Calculated properties

compound; symmetry; theory; reflectance at a wavelength of 58.4 nm from time-dependent density functional theory [%]; reflectance at a wavelength of 30.4 nm from time-dependent density functional theory [%]; absorption length at 58.4 nm (TDDFT) [nm]; absorption length at 30.4 nm (TDDFT) [nm]
Y5BS4; I4/m; LDA; 2.58; 1.64; 28.2; 17.2
Al₂MoO₆; #136; r2SCAN; 20.57; 0.70; 5.3; 16.5